[HSE06] Ag1 Cd2 In1 S4 (Pmn2_1), temperature: 300: BTE-calculated κ_latt in the direction of easiest heat flow at room temperature (DFT-HSE06) = 3.84 W/m-K, directionally averaged lattice thermal conductivity κ_L of the isotopically pure crystal at room temperature from the HSE06 phonon BTE = 3.57 W/m-K, τ_4ph⁻¹/τ_tot⁻¹ for heat-carrying phonons at room temperature (HSE06, Boltzmann equation) = 29.3 %, phonon mean-free-path at a normalised accumulated thermal conductivity of 0.5 at room temperature (Peierls–Boltzmann equation, HSE06) = 157.7 nm, BTE-calculated a-axis lattice thermal conductivity κ_L at room temperature at the HSE06 level = 3.35 W/m-K, HSE06 phonon thermal conductivity in the b direction at room temperature from Boltzmann transport theory = 3.44 W/m-K